Calculated properties

[TM] MgBeO2 (space group I-42d): unit cell volume (16 atoms) = 144.9 Å³
[LAK] SnRbCsI6 (space group P42/mmc): unit cell volume (Z = 2) = 820.9 Å³
[r2SCAN meta-GGA] CuTi2Ge4 (space group Cmcm): unit cell volume = 430.1 Å³, number of formula units Z = 4
[r2SCAN meta-GGA] IrCoSb6 (space group Pn-3): unit cell volume = 777.9 Å³, number of formula units Z = 4, volume per atom = 24.31 Å³
[DFT (PBEsol)] ZrTiCu (space group P4/nmm): unit cell volume (6 atoms) = 99.94 Å³
[GFN1-xTB (tight binding)] B1 AlAs: unit cell volume = 132.4 Å³, number of formula units Z = 4
[DFT (PBE)] Ru2LuB6 (space group Immm): unit cell volume (Z = 2) = 177.3 Å³, volume per atom = 9.850 Å³
[revTPSS] FeNdO3 (space group Pnma): unit cell volume (20 atoms) = 237.0 Å³
[MACE-MPA-0 (machine-learned potential)] In2AlGa3As6 (space group P1): unit cell volume (12 atoms) = 306.7 Å³
[r2SCAN meta-GGA] Pd2ZrY (space group Amm2): unit cell volume = 163.8 Å³, number of formula units Z = 2, volume per atom = 20.48 Å³
[r2SCAN meta-GGA] HgCdMg2Se4 (space group Cm): unit cell volume = 442.5 Å³, number of formula units Z = 2, volume per atom = 27.66 Å³
[mBEEF] NbYN2 (space group P63/mmc): unit cell volume (Z = 2) = 96.54 Å³, volume per atom = 12.07 Å³
[PET-OMAD-S (machine-learned potential)] Al3Au2Zn (space group P4/mmm): unit cell volume = 96.29 Å³, number of atoms in the cell = 6, volume per atom = 16.05 Å³
[DFT (PBEsol)] Fe4HfSrGe4 (space group C2/m): unit cell volume (Z = 2) = 316.7 Å³, volume per atom = 15.83 Å³
[r2SCAN meta-GGA] La3Mn4Sn4 (space group Immm): unit cell volume = 546.0 Å³, number of formula units Z = 2, volume per atom = 24.82 Å³
[PET-OMat-S+D3(BJ) (machine-learned potential)] ordered SrTe0.5S0.5 (space group P4/mmm): unit cell volume (4 atoms) = 127.8 Å³, volume per atom = 31.94 Å³
[DFT (PBEsol)] CSi2O6 (space group C222): unit cell volume = 211.1 Å³, number of atoms in the cell = 18
[DFT (PBEsol)] NiCu2Zn3 (space group P4/mmm): unit cell volume = 72.20 Å³, number of formula units Z = 1, volume per atom = 12.03 Å³
[r2SCAN+SOC] AgNO3 (space group P21212): unit cell volume = 131.5 Å³, number of formula units Z = 2
[r2SCAN meta-GGA] NiPt2Ta (space group I4/mmm): unit cell volume = 115.8 Å³, number of formula units Z = 2
[optB88-vdW] Ga5BN4Sb2 (space group P3m1): unit cell volume = 192.3 Å³, number of formula units Z = 1, volume per atom = 16.02 Å³
[rev-vdW-DF2] Sr2Ga2I (space group P63/mmc): unit cell volume = 304.3 Å³, number of formula units Z = 2, volume per atom = 30.43 Å³
[WC] TiSn2PtSe8 (space group C2/m): unit cell volume = 602.6 Å³, number of formula units Z = 2
[r2SCAN meta-GGA] Rh2MgGe2 (space group I4/mmm): unit cell volume (10 atoms) = 168.7 Å³
[r2SCAN+U] MnK3O3 (space group P21/c): unit cell volume = 506.0 Å³, number of formula units Z = 4, volume per atom = 18.07 Å³
[DFT (PBEsol)] ZrCaSiGeO7 (space group P1): unit cell volume = 142.4 Å³, number of formula units Z = 1
[r2SCAN meta-GGA] Ca2SrGeN (space group P4/mmm): unit cell volume = 119.1 Å³, number of formula units Z = 1
[r2SCANh] AgHg3Ti3NbO12 (space group R3): unit cell volume (hexagonal axes, 60 atoms) = 693.0 Å³
[AM05] SnBa4Br10 (space group I4/m): unit cell volume (Z = 2) = 1069 Å³
[r2SCAN+rVV10] C28H22N8O6 (space group P-1): unit cell volume = 601.0 Å³, number of atoms in the cell = 64
[DFT (PBEsol)] NbTaLi2O6 (space group R-3): unit cell volume (hexagonal axes) = 317.3 Å³, number of formula units Z = 3
[r2SCAN meta-GGA] CuRaSi2O6 (space group I4/mmm): unit cell volume (40 atoms) = 574.4 Å³